First-principles data

We ran r²SCAN+rVV10 on monoclinic C20H8S2 (space group P21/c) and found that its E(VB) − E(VB−1) is 0.00 eV. When H_{i} in orthorhombic In2GeS4 (space group Pnma) (in the growth regime where the defect forms most readily) is calculated with r²SCAN with HSE06 band edges, the formation energy (EF = Eg/2) is 1.19 eV. We ran r²SCAN on monoclinic Zr2PtSi2 (space group C2/m) and found that its plasma frequency is 2.84 eV, its vF,rms is 3.38 ×10⁵ m/s, its figure of merit ρ0λ is 22.6 ×10⁻¹⁶ Ω m², its ωp,min is 2.68 eV, its largest principal plasma frequency is 3.07 eV and its resistivity–mean free path product along the best axis is 20.4 ×10⁻¹⁶ Ω m². When monoclinic Ca5SeS4 (space group C2/m) (at a temperature of 600 K) is calculated with r²SCAN, the frequency at which the normalised accumulated lattice thermal conductivity reaches 50% is 78 1/cm and the frequency at which the normalised accumulated lattice thermal conductivity reaches 90% is 183 1/cm. We ran r²SCAN+U on triclinic LiMnV(PO4)3 (space group P-1) and found that its distance to the convex hull is 44 meV/atom and its mass density is 3.01 g cm⁻³. When rhombohedral HgIn4Sb4Se (space group R3m) is calculated with PET-OMat-S (machine-learned potential) (remark: without LO-TO splitting), the highest Γ-point phonon frequency is 190 1/cm. When Ag4MnCl6F (space group F-43m) is calculated with r²SCAN+U+rVV10, the average QTAIM charge of Ag is 0.68 e, the average QTAIM charge of Mn is 1.53 e, the average QTAIM charge of Cl is -0.58 e and the average QTAIM charge of F is -0.76 e. When CuMnInTe3 (space group Cm) is calculated with r²SCAN+rVV10 and PBEsol+U, the elastic stiffness C44 is 21.3 GPa, the elastic stiffness C55 is 18.5 GPa, the elastic stiffness C66 is 12.5 GPa, the elastic stiffness C15 is -1.8 GPa, the elastic stiffness C25 is -5.0 GPa and the elastic stiffness C35 is 7.4 GPa. We ran HSE on rhombohedral Cd2HgZn2Te5 (space group R3m) (R3m ordering, 30% unlike pairs) (remark: doubtful: it includes the strain energy of another functional's geometry) and found that its energy difference ΔE with respect to the R3m arrangement having 20% dissimilar-atom pairs is -0.359 meV/atom. When Lu2Zr2O7 (space group C2/m) is calculated with r²SCAN, the static dielectric constant κ is 11. When BaCaSi (space group P4/nmm) (at 300 K) is calculated with r²SCAN, the lattice contribution to the thermal conductivity parallel to a is 2.8 W/m-K, the κph ∥ b is 2.8 W/m-K and the phonon thermal conductivity parallel to c is 1.5 W/m-K. When La6PTe3S2 (space group C2/m) is calculated with r²SCAN+rVV10, the perceptual lightness L* is 46, the CIE a* is -1, the color parameter b* is -12 and the CIELAB chroma is 12. When Cu2Ga2Te3Se (space group C2) is calculated with r²SCAN+rVV10 and r²SCAN (remark: signs depend on the cell's orientation), the piezoelectric modulus d14 is -1.5 pC/N, the piezoelectric modulus d16 is 2.0 pC/N, the piezoelectric modulus d21 is 1.1 pC/N, the piezoelectric modulus d22 is -0.4 pC/N, the piezoelectric modulus d23 is -0.5 pC/N and the piezoelectric modulus d25 is -1.9 pC/N. We ran GGA-PBEsol on chromatite (calcium chromate) (2.5 GPa) and found that its bulk elastic modulus is 92 GPa. Experimentally, CaCrO4 (I41/amd) at ambient pressure has a bulk modulus of 103.7 GPa. We ran r²SCAN on γ-lithium orthovanadate and found that its formation energy per atom is -2.5 eV/atom. We ran r²SCAN+rVV10 with HSE06 band edges on cubic Co2MnGa(110)/tetragonal SnO2(100) (remark: this method failed a lab check: a barrier's change between two metals on one substrate) and found that its Schottky barrier height for electrons is -0.32 eV and its Schottky barrier height for holes is 3.17 eV. We ran r²SCAN+rVV10 on monoclinic Cs3Rb2US6 (space group C2/m) and found that its magnitude of the U spin magnetic moment with spin-orbit coupling is 0.17 μ_B and its net spin magnetisation including spin-orbit coupling is 1.00 μB per formula unit. When orthorhombic Fe10OF19 (space group Amm2) is calculated with r²SCAN+U shifted to the HSE06 gap, the theoretical onset energy in excess of the band gap Eg is 1.33 eV, the lowest photon energy with direct absorption coefficient α_dir ≥ 10 μm⁻¹ is 5.88 eV, the direct optical absorption coefficient α at λ = 589 nm is 0.099 per μm and the photovoltaic efficiency limit of a 0.5 μm film from direct optical transitions is 5.8 %. We ran HSE12s on the (11-20) trigonal La6Co2Pd surface (space group P-31m) (t_film = 10.4 Å) and found that its WF is 2.6 eV. When triclinic C8H18I4Si2 (space group P-1) is calculated with r²SCAN+rVV10, the E(VB) − E(VB−1) is 0.48 eV. We ran HSE on CsRb2As2 (space group C2/m) and found that its theoretical direct band gap is 0.12 eV. When CoV3O8 (space group P1) is calculated with HSE, the theoretical direct band gap is 2.18 eV. When triclinic FePtCo2Mn4Pd4 (space group P1) (superlattice with a 2 + 2 repeat) is calculated with MACE-MPA-0 (machine-learned potential) (remark: not the ground state), the bulk elastic modulus is 129 GPa. We ran r²SCAN on tetragonal Ti4AgZn (space group P4/mmm) and found that its distance between the nearest titanium and zinc atoms is 2.74 angstrom, its closest Ti–Ti contact distance is 2.80 angstrom and its distance between the nearest titanium and silver atoms is 2.90 angstrom. When the (101) tetragonal HfCo2Si2 surface (space group I4/mmm) (half a layer of Hf termination above Co) is calculated with r²SCAN, the WF is 4.0 eV. When monoclinic CdAlSiN3 (space group P21) (under biaxial strain of -1.5% in the (100) plane) is calculated with HSE, the theoretical minimum direct band gap is 4.247 eV, the strain energy per atom is 6.195 meV/atom and the average in-plane stress (tensile positive) is -5.883 GPa. When Mg5Se4S (space group Immm) is calculated with r²SCAN, the static dielectric constant κ is 17. We ran HSE on Si_{B} in gamma-lithium metaborate (remark: further charges may be stable) and found that its (+/-) defect level above the top of the valence band is 7.24 eV, its (+/-) defect level below the bottom of the conduction band is 1.97 eV, its (-/2-) defect level above the top of the valence band is 8.93 eV, its (-/2-) defect level below the bottom of the conduction band is 0.29 eV, its (2-/3-) defect level above the top of the valence band is 9.17 eV and its (2-/3-) defect level below the bottom of the conduction band is 0.04 eV. We ran r²SCAN on monoclinic CaZnF5 (space group C2/c) and found that its mean Bader basin volume V_Bader of Ca is 11.7 Å^3, its mean Bader basin volume V_Bader of Zn is 7.3 Å^3 and its mean Bader basin volume V_Bader of F is 15.9 Å^3. We ran PBEsol+DMFT on monoclinic NbAu5 (space group P2/m) and found that its maximum PM-phase persistent d-shell moment is 0.650 μ_B, its max. d-shell μ_inst is 1.901 μ_B and its quasi-particle mass in units of the bare band mass is 1.333. When FePt9Sn2 (space group P4/mmm) is calculated with r²SCAN, the 3d-projected local density of states at the Fermi level per eV per iron atom is 0.12, the 5d-projected local density of states at the Fermi level per eV per platinum atom is 0.53, the 5s-projected local density of states at the Fermi level per eV per tin atom is 0.015 and the 5p-projected local density of states at the Fermi level per eV per tin atom is 0.059. We ran r²SCAN on orthorhombic TiTa5W6 (space group Immm) and found that its electronic density of states at the Fermi level N(EF) is 0.89 per eV per atom.